1. Mg₂Zn₃Se₅ in I4/mmm: r²SCAN+D3(BJ)-ATM cell volume 384.3 Å³, number of formula units Z 2
2. Ni₂Ga₃ in P3̄m1: PBE cell volume 70.78 Å³, number of formula units Z 1, volume per atom 14.16 Å³
3. Ni2ZnSb in Fm-3m: MACE-MPA-0 (machine-learned potential) cell volume (16 atoms) 228.3 Å³, volume per atom 14.27 Å³
4. RhCu5Ir3 in Imm2: PBEsol cell volume (18 atoms) 229.3 Å³
5. ScRuZn₂ in Fm3̄m: PBEsol cell volume 237.8 Å³, number of atoms in the cell 16, volume per atom 14.86 Å³
6. quadruple perovskite NaCu₃Ru₄O₁₂: r2SCAN cell volume 402.0 Å³, number of formula units Z 2
7. rhombohedral K2Sn2O3 in R-3m: PBE cell volume (hexagonal axes) 471.6 Å³, number of formula units Z 3
8. B2 RuAl in Pm3̄m: LDA cell volume (2 atoms) 25.92 Å³
9. MgMnCl₄ in R3̄m: r²SCAN+U+rVV10 cell volume (hexagonal axes) 404.8 Å³, number of atoms in the cell 18
10. LaAg₂Sn₂ in I4/mmm: r2SCAN cell volume 247.0 Å³, number of formula units Z 2
11. Hf₃TiIn₂C₂ in P3m1: r2SCAN cell volume 135.8 Å³, number of formula units Z 1, volume per atom 16.98 Å³
12. Ba₃Pd₂P₃ in Cmcm: r²SCAN+rVV10 cell volume 801.6 Å³, number of formula units Z 4, volume per atom 25.05 Å³
13. HfNiSi₂ in P4/mmm: revPBE cell volume 58.31 Å³, number of atoms in the cell 4
14. Na2LiSi2B6 in P-3m1: r²SCAN+rVV10 cell volume 285.1 Å³, number of atoms in the cell 22, volume per atom 12.96 Å³
15. Y₄SSe₅ in C2/m: PET-OMAD-S (machine-learned potential) cell volume 538.9 Å³, number of atoms in the cell 20
16. La₂ScIr₄Ge₃ in P4̄m2: r2SCAN cell volume (Z = 1) 192.3 Å³